Calculated properties

According to SevenNet-l3i5 (machine-learned potential), LiAlFe4Se8 in #216 has a unit cell volume of 1084 Å³, a number of formula units Z of 4 and a volume per atom of 19.35 Å³.